Computed values

Task: estimate the r²SCAN result for Zr2In3 (P4/m).
Answer: elastic constant (C16) -4.5 GPa

Q: What does r²SCAN give for ordered TiGe0.5Si0.5 (P21/m, no. 11)?
A: The elastic constant (C44) is 139 GPa, the elastic constant (C55) is 87.0 GPa, the elastic constant (C66) is 79.9 GPa, the elastic constant (C15) is 3.9 GPa, the elastic constant (C25) is 1.2 GPa and the elastic constant (C35) is 2.1 GPa.

Task: estimate the r²SCAN result for In5Ga2Sn intermetallic (P-1, no. 2).
Answer: elastic constant (C45) 6.7 GPa, elastic constant (C46) -1.0 GPa and elastic constant (C56) -8.0 GPa

Q: What does r²SCAN give for Sr2CaGa4 intermetallic (Immm, no. 71)?
A: The elastic constant (C44) is 21.8 GPa, the elastic constant (C55) is 26.4 GPa and the elastic constant (C66) is 28.5 GPa.

Task: estimate the r²SCAN+U result for Co2Fe3Nb(PO4)6 (R3).
Answer: elastic constant (C15) -2.0 GPa

Q: What does r²SCAN+rVV10 give for C13H11BrO2 (P21, no. 4)?
A: The elastic constant (C46) is -0.1 GPa.

Task: estimate the r²SCAN+rVV10 result for Ba3OSeS (P21/m).
Answer: elastic constant (C44) 12.7 GPa, elastic constant (C55) 10.1 GPa, elastic constant (C66) 30.7 GPa, elastic constant (C15) -6.6 GPa, elastic constant (C25) -2.1 GPa and elastic constant (C35) -2.9 GPa

Q: What does r²SCAN give for Heusler Co2NbAl (Fm-3m, no. 225)?
A: The elastic constant (C11) is 312 GPa, the elastic constant (C12) is 146 GPa and the elastic constant (C44) is 135 GPa.